| Formula | Symmetry | Case | Functional | Energy barrier for 3D migration [eV] |
|---|---|---|---|---|
| Mg2CdS3 | #43 | vacancy-mediated Mg self-diffusion, ion charge: 2, path: the easiest that leads in all three directions | r2SCAN on a learned potential's paths | 0.83 |
| Ba5Sb3F | #140 | F hopping between interstitial positions, ion charge: -1, path: the easiest that leads in all three directions | r2SCAN+rVV10 on a learned potential's paths | 1.72 |